Calculated properties

Formula; Space group; Method; Maximum phonon frequency (r2SCAN) [1/cm]; Largest imaginary phonon frequency (r2SCAN, given as negative, 0 if none) [1/cm]; Softest optical mode frequency at the Γ point (r2SCAN, negative for an unstable mode) [1/cm]; Sb phonon band center from r2SCAN [1/cm]; RMS displacement of Sb along one axis at 298 K (r2SCAN+rVV10) [Å]
YPtSb; F-43m; r²SCAN+rVV10, harmonic; 209; 0; 129; 134; 0.070